TaHf4VC3 [P3m1]
functional: HSE06
total magnetic moment per atom: 0.16 μB per atom

RhPtNi2 [I-4m2]
functional: TASK
total magnetic moment per atom: 0.78 μB per atom

Mg2Rh2B [Cmce]
functional: r²SCAN
total magnetic moment per atom: 0.00 μB per atom

Ba2SrAlSi2 [Ibam]
functional: r²SCAN
total magnetic moment per atom: 0.16 μB per atom

L21 MnCo2Al, -0.75% (001) biaxial strain
functional: r²SCAN
total magnetic moment per atom: 1.11 μB per atom
measured: unstrained MnCo2Al (Fm-3m): saturation moment per atom = 1 μB

SrCaAgF5 [Cmcm]
functional: r²SCAN
total magnetic moment per atom: 0.00 μB per atom

TaAlB [Cmcm]
functional: r²SCAN
total magnetic moment per atom: 0.00 μB per atom

Au2Al3 [P-3m1]
functional: r2SCAN+rVV10
total magnetic moment per atom: 0.00 μB per atom

rhombohedral BiFeO3, +1% (11-20) biaxial strain
functional: r²SCAN
total magnetic moment per atom: 0.00 μB per atom
measured: BiFeO3 (perovskite): saturation moment per atom = 0.01 μB (in a saturating field, 5 K, weak ferromagnetism of canted antiferromagnet, epitaxial film, SQUID magnetometry)

W3SiN6 [P31m]
functional: r²SCAN
total magnetic moment per atom: 0.00 μB per atom

TiNiSi-type MnCoGe, (010) surface, 3.7-Å-thick slab
functional: HSEsol
total magnetic moment per atom: 1.97 μB per atom

β-MnS
functional: r²SCAN
total magnetic moment per atom: 0.00 μB per atom